Computed values

Within Boltzmann equation in r²SCAN+rVV10, La2N2S (C2/c) is found to have a relative coherence contribution to the lattice thermal conductivity at 300 K (BTE, r2SCAN) of 3.71 %, a ratio of maximum to minimum directional lattice thermal conductivity at 300 K from the Boltzmann transport equation with the r2SCAN functional of 1.28, a 300 K lattice thermal conductivity (LTC) in the lowest-κ direction from r2SCAN Boltzmann transport calculations of 3.69 W/mK, a r2SCAN Boltzmann-equation mean phonon linewidth relative to frequency at 300 K of 2.04 % and a mean κ_lat at T = 300 K obtained by solving the phonon Boltzmann equation with r2SCAN force constants of 4.19 W/mK.